First-principles data

Within LDA, TiTa₂C₃ in Immm, No. 71 is found to have a unit cell volume of 125.8 Å³ and a number of atoms in the cell of 12.
Within r²SCAN+D3(BJ)-ATM, Na2SrBr4 in C2/m is found to have a conventional cell volume (Z = 2) of 443.7 Å³.
Within PBEsol, Ta4Nb4SiCN4 in C222 is found to have a cell volume V (28 atoms) of 357.8 Å³.
Within PET-MAD-S 1.6 (machine-learned potential), Ga₂Al₂SbAs₃ in Fmm2, No. 42 is found to have a cell volume of 779.2 Å³ and a number of atoms in the cell of 32.
Within r²SCAN+D4, CI₄ in I-42m, No. 121 is found to have a unit cell volume of 379.5 Å³ and a number of formula units Z of 2.
D022 NbPd₃ was studied in r²SCAN-L, where its cell volume (Z = 2) equals 124.4 Å³.
Ag₈SiS₆ in Pna2₁, No. 33 was studied in PBE (remark: it relaxed far from the starting structure), where its cell volume equals 1233 Å³, its number of formula units Z equals 4 and its volume per atom equals 20.55 Å³.
CrSi2-type VGe₂ was studied in MACE-MPA-0 (machine-learned potential), where its unit cell volume equals 131.8 Å³ and its number of formula units Z equals 3.
VAu₆Ni in P4/mmm, No. 123 was studied in PBEsol, where its unit cell volume (8 atoms) equals 129.6 Å³.
ScPd₄Ga₃ in R3, No. 146 was studied in r2SCAN, where its unit-cell volume (hexagonal axes) equals 369.4 Å³ and its number of atoms in the cell equals 24.
Within LDA, CdZnSe₂ in Pmc2₁, No. 26 is found to have a volume of the conventional unit cell of 196.2 Å³ and a number of atoms in the cell of 8.
Ba₆Al₃InO₁₂ in Amm2, No. 38 was studied in r2SCAN, where its cell volume V equals 677.6 Å³ and its number of atoms in the cell equals 44.